First-principles data

Hf5Au3 in P4/mmm; r2SCAN meta-GGA (remark: the magnetic order is undecided); net magnetic moment: 0.00 μB/formula unit
CuGeF₆ in P3; r2SCAN meta-GGA (remark: another spin order may be lower); net magnetic moment: 1.00 μB/formula unit
LiCuMgSiO₄ in C222₁; HSE06 hybrid DFT; net magnetic moment: 0.00 μB/formula unit
Ti₆CoZn in I4/mmm; HSE06 hybrid DFT (remark: other calculations of this phase find no net moment); net magnetic moment: 1.26 μB/formula unit
Ta₉N₈ in P6̄m2; r2SCAN meta-GGA; net magnetic moment: 0.00 μB/formula unit
SrYAuTe₃ in Cmcm; r2SCAN+rVV10; net magnetic moment: 0.00 μB/formula unit
CaTaN₂ in R3̄m; r2SCAN meta-GGA; net magnetic moment: 0.00 μB/formula unit
Ce₂AsO₂ in I4/mmm; DFT (PBE) (remark: other calculations of this phase find no net moment); net magnetic moment: 0.86 μB/formula unit
CuFeSe₂ in P3m1; DFT (PBEsol) (remark: another spin order may be lower); net magnetic moment: 3.69 μB/formula unit
FeTi₂S₅ in Cmcm; DFT (PBEsol); net magnetic moment: 0.00 μB/formula unit
ZrMo₂CrN₄ in P3m1; DFT-LDA (remark: another spin order may be lower); net magnetic moment: 1.26 μB/formula unit
NiGa2Sb3 in P4/mmm; r2SCAN+rVV10; net magnetic moment: 0.00 μB/formula unit
Ni2AuAg in P2/m; revPBE (remark: another spin order may be lower); net magnetic moment: 0.97 μB/formula unit
Hf₄N₅ in C2/m; DFT (PBE); net magnetic moment: 0.00 μB/formula unit
RbK₂CrO₄ in Fmm2; r2SCAN+U (remark: the magnetic order is undecided); net magnetic moment: 0.00 μB/formula unit
Y₂CoZn in Fm3̄m; DFT (PBE); net magnetic moment: 0.55 μB/formula unit